Computed values

Formula & Space group & Theory & Remark & Result \\
\hline
Co₃Th₃Sb₄ & I4̄3d & DFT-r2SCAN & - & volume of the conventional unit cell 894.8 Å³; number of formula units Z 4 \\
CdLi₂Ge & F4̄3m & DFT-PBEsol & - & volume of the conventional unit cell (16 atoms) 262.1 Å³; volume per atom 16.38 Å³ \\
Ta₂Si (ditantalum silicide) & P3̄m1 & DFT-PBE & - & volume of the conventional unit cell (3 atoms) 52.99 Å³; volume per atom 17.66 Å³ \\
GeSb₄Se₄ & P3̄m1 & r2SCAN+rVV10 & - & volume of the conventional unit cell 245.2 Å³; number of atoms in the cell 9; volume per atom 27.25 Å³ \\
Mn₄Fe & I4/m & DFT-r2SCAN & not the ground state; doubtful & volume of the conventional unit cell 103.4 Å³; number of formula units Z 2 \\
In5Al3N4P4 & P3m1 & DFT-PBE & - & volume of the conventional unit cell (16 atoms) 301.1 Å³; volume per atom 18.82 Å³ \\
ZrRb₂ClI₅ & I4mm & mBEEF & - & volume of the conventional unit cell 794.8 Å³; number of atoms in the cell 18 \\
MgZn2-type Ru₂Gd & - & B3LYP & - & volume of the conventional unit cell (12 atoms) 222.7 Å³; volume per atom 18.56 Å³ \\
NbTiN2 & P-3m1 & PET-OMat-S (machine-learned potential) & - & volume of the conventional unit cell 42.20 Å³; number of atoms in the cell 4; volume per atom 10.55 Å³ \\
Cu₄Pd₃ & R3̄m & DFT-r2SCAN & - & volume of the conventional unit cell (hexagonal axes, 21 atoms) 273.4 Å³ \\
Y2Fe2O5 & P42/m & DFT-PBEsol & - & volume of the conventional unit cell (18 atoms) 203.7 Å³ \\
CoBa₄O₅ & Cmcm & r2SCAN+U & - & volume of the conventional unit cell 771.6 Å³; number of atoms in the cell 40; volume per atom 19.29 Å³ \\
SrGa₂Se₄ (strontium selenogallate) & Cccm & DFT-r2SCAN & - & volume of the conventional unit cell (28 atoms) 761.9 Å³ \\
TiNiCl₆ & R3 & MACE-MPA-0+D3(BJ) (machine-learned potential) & - & volume of the conventional unit cell (hexagonal axes) 549.3 Å³; number of formula units Z 3 \\
Ta₈RaO₁₄ & Pbam & DFT-r2SCAN & - & volume of the conventional unit cell (Z = 2) 577.8 Å³ \\
Cu6SbAsSe8 & Amm2 & DFT-PBE & - & volume of the conventional unit cell 757.7 Å³; number of formula units Z 2 \\
delafossite CuScO₂ & R3̄m & PBEsol+D3(BJ)-ATM & - & volume of the conventional unit cell (hexagonal axes) 147.7 Å³; number of atoms in the cell 12 \\
NaTi2PbO6 & C2/c & MACE-MPA-0 (machine-learned potential) & - & volume of the conventional unit cell 624.9 Å³; number of formula units Z 4 \\
Pt (platinum) & Fm3̄m & AM05 & - & volume of the conventional unit cell (4 atoms) 59.60 Å³ \\
B19 PdTi & Pmma & EAM (force field) & - & volume of the conventional unit cell 66.58 Å³; number of formula units Z 2; volume per atom 16.65 Å³ \\
KAs & P2₁2₁2₁ & DFT-r2SCAN & - & volume of the conventional unit cell (16 atoms) 501.8 Å³ \\
fcc argon & - & r2SCAN+D3(BJ) & - & volume of the conventional unit cell (4 atoms) 148.6 Å³; volume per atom 37.14 Å³ \\
PtV₂Si₂ & P4/mbm & DFT-r2SCAN & - & volume of the conventional unit cell 140.9 Å³; number of formula units Z 2 \\
L10 manganese aluminum & - & rev-vdW-DF2 & - & volume of the conventional unit cell (Z = 1) 25.90 Å³; volume per atom 12.95 Å³ \\